r2SCAN+rVV10 predicts that 1L-AlOCl/1L-BiITe has an interface binding energy of 9.86 meV/Å^2, an interlayer spacing of 3.61 angstrom and a dipole-induced potential step at the interface of -0.0926 eV. r2SCAN+rVV10 gives 1L-MoTeSe/1L-WSe2 an interface binding energy of 17.47 meV/Å^2, an interlayer spacing of 3.524 angstrom and a dipole-induced potential step at the interface of 0.06 eV.